Nd2Pt2O7 in Fd-3m, (100) surface, ending in half a plane of Nd2Pt2 over O; DFT-r2SCAN (remark: 4f levels left out); directionally averaged tensile surface stress -0.9 N/m
YNiAl4Ga2 in R-3m; DFT-r2SCAN; N(E) within ~0.2 eV of EF 0.404 states/eV per atom